Q: What does r2SCAN give for Co2NiGe [#123]?
A: The net magnetic moment per f.u. is 0.00 Bohr magnetons.

Q: What does BEEF-vdW give for Ta2W3Co4 [#164] (remark: another spin order may be lower)?
A: The net magnetic moment per f.u. is 7.44 Bohr magnetons.